Calculated properties

When Ti3Ru in P4/mmm is calculated with HSE12s+SOC, the volume of the unit cell is 62.66 Å³, the number of formula units Z is 1 and the volume per atom is 15.66 Å³.

We ran MACE-MPA-0 (machine-learned potential) on Rb2AuBi in Cmcm and found that its volume of the unit cell is 652.3 Å³, its number of atoms in the cell is 16 and its volume per atom is 40.77 Å³.

We ran r2SCAN meta-GGA on GdCoGa2 in Cmcm and found that its volume of the unit cell (Z = 4) is 278.2 Å³ and its volume per atom is 17.39 Å³.

We ran SevenNet-0+D3(BJ) (machine-learned potential) on RbLiMn3O6 in C2 and found that its volume of the unit cell (22 atoms) is 280.2 Å³.

When Sc2PdAu in P4/mmm is calculated with HSE06 hybrid DFT, the volume of the unit cell (4 atoms) is 75.03 Å³.

We ran r²SCAN+rVV10 on Sn3(SO4)2(SeO4)4 in P-3 and found that its volume of the unit cell is 441.2 Å³ and its number of formula units Z is 1.

When CaInCl3 in R3m is calculated with DFT (PBEsol), the volume of the unit cell (hexagonal axes, 15 atoms) is 461.1 Å³ and the volume per atom is 30.74 Å³.

When Mo2RhCo in Pmmm is calculated with HSE06 hybrid DFT, the volume of the unit cell is 53.64 Å³ and the number of atoms in the cell is 4.

We ran PET-OMAD-S (machine-learned potential) on Mg6LuHf in P-6m2 and found that its volume of the unit cell (8 atoms) is 178.1 Å³.

When In2GaAlAs4 in Cm is calculated with DFT (PBEsol), the volume of the unit cell (16 atoms) is 404.7 Å³.

When Ti3MoSi3Ge in Pm is calculated with PET-MAD-S 1.6 (machine-learned potential), the volume of the unit cell (8 atoms) is 121.2 Å³.

We ran r2SCAN meta-GGA on Pd7SbP2 in I4/mmm and found that its volume of the unit cell (20 atoms) is 313.2 Å³ and its volume per atom is 15.66 Å³.